Compound; Space group; Functional; Result
HgZnS2; P3m1; DFT (PBEsol); "lowest zone-center optical phonon frequency (negative if imaginary) 36.79 1/cm; αV/3 (300 K) 4.271 ×10⁻⁶ K⁻¹; CTE perpendicular to c at 300 K 5.396 ×10⁻⁶ K⁻¹; linear thermal expansion coefficient parallel to the c axis at 300 K 2.020 ×10⁻⁶ K⁻¹; mode-averaged Grüneisen parameter at T = 300 K 0.486; Cp (300 K) 92.44 J/(mol K)"
CuPd; P-6m2, #187; r2SCAN meta-GGA; "lowest zone-center optical phonon frequency (negative if imaginary) 96.68 1/cm; αV/3 (300 K) 13.48 ×10⁻⁶ K⁻¹; CTE perpendicular to c at 300 K 15.14 ×10⁻⁶ K⁻¹; linear thermal expansion coefficient parallel to the c axis at 300 K 10.15 ×10⁻⁶ K⁻¹; mode-averaged Grüneisen parameter at T = 300 K 2.343; Cp (300 K) 49.56 J/(mol K)"
InGa₂Al₂As₅; Imm2, #44; PET-OMAD-S (machine-learned potential); "lowest zone-center optical phonon frequency (negative if imaginary) 47.69 1/cm; αV/3 (300 K) 4.543 ×10⁻⁶ K⁻¹; mode-averaged Grüneisen parameter at T = 300 K 0.529; Cp (300 K) 230.2 J/(mol K); absolute entropy at 298.15 K 332.6 J/(mol K)"
W₂NiB₂; Immm, #71; PET-OMAD-S (machine-learned potential); "lowest zone-center optical phonon frequency (negative if imaginary) 164.7 1/cm; αV/3 (300 K) 5.907 ×10⁻⁶ K⁻¹; mode-averaged Grüneisen parameter at T = 300 K 1.746; Cp (300 K) 98.80 J/(mol K); absolute entropy at 298.15 K 103.05 J/(mol K)"
ordered BaS₀.₂Se₀.₈; Immm, #71; DFT (PBEsol); "lowest zone-center optical phonon frequency (negative if imaginary) 49.39 1/cm; αV/3 (300 K) 13.36 ×10⁻⁶ K⁻¹; mode-averaged Grüneisen parameter at T = 300 K 1.421; Cp (300 K) 49.62 J/(mol K); absolute entropy at 298.15 K 89.48 J/(mol K)"
AuCuSn; I4/mmm; DFT (PBEsol); "lowest zone-center optical phonon frequency (negative if imaginary) 36.83 1/cm; αV/3 (300 K) 19.34 ×10⁻⁶ K⁻¹; mode-averaged Grüneisen parameter at T = 300 K 2.728; Cp (300 K) 77.04 J/(mol K); absolute entropy at 298.15 K 135.81 J/(mol K)"
antiperovskite Ti₃AlC; -; DFT (PBEsol); "lowest zone-center optical phonon frequency (negative if imaginary) 226.3 1/cm; αV/3 (300 K) 6.143 ×10⁻⁶ K⁻¹; mode-averaged Grüneisen parameter at T = 300 K 1.243; Cp (300 K) 103.90 J/(mol K); absolute entropy at 298.15 K 107.90 J/(mol K)"
SrAl₂Te₄; I422, #97; DFT (PBEsol); "lowest zone-center optical phonon frequency (negative if imaginary) 37.08 1/cm; αV/3 (300 K) 15.58 ×10⁻⁶ K⁻¹; CTE perpendicular to c at 300 K 18.27 ×10⁻⁶ K⁻¹; linear thermal expansion coefficient parallel to the c axis at 300 K 10.19 ×10⁻⁶ K⁻¹; mode-averaged Grüneisen parameter at T = 300 K 1.042; Cp (300 K) 167.51 J/(mol K)"